First-principles data

WC predicts that 3C-silicon carbide (+2.4% strain along [110], no Poisson relaxation) has a hole conductivity effective mass (directional harmonic mean) of 0.489 m_0. Measurements on unstrained SiC (3C, F-43m) find a hole mass of 0.45 m_e.

r2SCAN+rVV10, harmonic predicts that Chevrel-phase Mo3Te4 (element: Te) has a 1D u_rms(Te) at 298 K (r2SCAN+rVV10) of 0.103 Å.